- AlB2-type YB2 [P6/mmm]: r²SCAN-L volume of the conventional unit cell (3 atoms) 36.16 Å³
- CdS [P6$_3$mc]: r²SCAN+rVV10 volume of the conventional unit cell 800.6 Å³, number of atoms in the cell 32